formula, space group, functional, result
Ca4P2O, I4/mmm, GW (G0W0 from r2SCAN), computed minimum vertical gap between the valence and conduction bands 2.89 eV; Z(VBM) 0.76; Z factor at the conduction band edge 0.79
CuIrMg2O6, "R3, #146", PET-OMat-S (machine-learned potential), lowest zone-centre optic mode frequency (negative when imaginary) 155.9 cm-1